Computed values

Formula; Symmetry; Case; Functional; Remark; Result
ordered AlSb0.5As0.5; P-4m2; point defect Sb_Al; HSE; -; emission FWHM at 300 K for electron capture in charge state +2 0.27 eV
Mg2SiO4; Fd-3m; Al on Si's site; r2SCAN with HSE06 band edges; further charges may be stable; emission FWHM at 300 K for electron capture in charge state 0 0.78 eV